InB4N2Sb3 (No. 160)
functional: r²SCAN+rVV10
unit-cell volume (hexagonal axes, 30 atoms): 456.8 Å³
volume per atom: 15.23 Å³

wurtzite BeSe
functional: SevenNet-l3i5+D3(BJ) (machine-learned potential)
unit-cell volume: 66.43 Å³
number of atoms in the cell: 4

Ti2In2N (titanium indium nitride) (No. 166)
functional: DFT (r2SCAN)
unit-cell volume (hexagonal axes, 15 atoms): 247.2 Å³

CaMgLaGa intermetallic (No. 216)
functional: vdW-DF-C09
unit-cell volume (Z = 4): 430.6 Å³